InGa5BN7 (R3m); PBEsol; unit cell volume (hexagonal axes, Z = 3): 468.4 Å³
Th2SnS5 (Pnma); r2SCAN; unit cell volume (32 atoms): 746.9 Å³
CsCl-type AgCd; PBE; unit cell volume: 38.61 Å³; number of atoms in the cell: 2
La3CAs (Pm-3m); LDA; unit cell volume (5 atoms): 127.2 Å³; volume per atom: 25.44 Å³
Sc2Rh5GeB2 (P4/mbm); r2SCAN; unit cell volume: 262.8 Å³; number of atoms in the cell: 20; volume per atom: 13.14 Å³
CaCuPt2O6 (C2/m); r²SCAN+U; unit cell volume: 266.8 Å³; number of atoms in the cell: 20; volume per atom: 13.34 Å³
AgHfPd2 (P4/mmm); MACE-MPA-0 (machine-learned potential); unit cell volume (Z = 1): 69.13 Å³; volume per atom: 17.28 Å³
TaVSi (P4/nmm); r²SCAN+SOC; unit cell volume: 87.02 Å³; number of atoms in the cell: 6
chalcopyrite CuInSe2 (I-42d); rev-vdW-DF2; unit cell volume (Z = 4): 399.5 Å³; volume per atom: 24.97 Å³
Dy3Ni2B2N3 (I4/mmm); r2SCAN; unit cell volume: 239.4 Å³; number of atoms in the cell: 20; volume per atom: 11.97 Å³
RuCuAl4 (I422); PET-OMat-S (machine-learned potential); unit cell volume: 188.2 Å³; number of atoms in the cell: 12
LuFe2P2 (I4/mmm); r2SCAN; unit cell volume: 131.4 Å³; number of formula units Z: 2
RbAuO2 (Cmcm); PBEsol; unit cell volume: 344.6 Å³; number of atoms in the cell: 16; volume per atom: 21.54 Å³
Li7BiS2 (I41/amd); r²SCAN+rVV10; unit cell volume: 714.0 Å³; number of atoms in the cell: 40; volume per atom: 17.85 Å³
NaLa2TaS6 (R3); MACE-MPA-0+D3(BJ) (machine-learned potential); unit cell volume (hexagonal axes, 30 atoms): 728.3 Å³; volume per atom: 24.28 Å³
In4B3Sb3As4 (R3m); PET-OMat-S (machine-learned potential); unit cell volume (hexagonal axes, Z = 3): 1016 Å³
Ga5Sc3N8 (P3m1); PET-OMat-S (machine-learned potential); unit cell volume: 205.9 Å³; number of atoms in the cell: 16
GeO2 (Fddd); r2SCAN; unit cell volume: 788.6 Å³; number of atoms in the cell: 48; volume per atom: 16.43 Å³
InGa3SbAs3 (Pm); SevenNet-0 (machine-learned potential); unit cell volume (8 atoms): 213.0 Å³
NbFeB2 (Pnma); r2SCAN; unit cell volume (16 atoms): 156.8 Å³; volume per atom: 9.800 Å³
Ga2Al2NP3 (Pm); PBE; unit cell volume: 146.7 Å³; number of formula units Z: 1
Ba4MgZnBi4 (I222); HSE06; unit cell volume: 774.9 Å³; number of formula units Z: 2
niobium(V) oxychloride (P-421m); r²SCAN+D3(BJ); unit cell volume: 457.8 Å³; number of atoms in the cell: 20
LuZrPd2 (Pmmn); r2SCAN; unit cell volume: 159.0 Å³; number of formula units Z: 2
PbSn3Se4 (Cmmm); LDA; unit cell volume (Z = 2): 414.6 Å³; volume per atom: 25.91 Å³
Hf3BN (P21/m); r2SCAN; unit cell volume (Z = 2): 144.2 Å³
Y2N (R-3m); r²SCAN+D3(BJ); unit cell volume (hexagonal axes): 374.4 Å³; number of formula units Z: 6
Cr4OS5 (C2); r2SCAN; unit cell volume (20 atoms): 311.0 Å³
ZnIn2SnSb4 (Fmm2); SOGGA; unit cell volume: 1039 Å³; number of atoms in the cell: 32
ordered HgSe0.8Te0.2 (I-4m2); Stillinger-Weber (force field); unit cell volume (20 atoms): 583.9 Å³
Ni6GeSi (P4/mmm); PBE; unit cell volume: 88.95 Å³; number of formula units Z: 1; volume per atom: 11.12 Å³
tin(II) selenide (Cmcm); rVV10; unit cell volume: 225.6 Å³; number of atoms in the cell: 8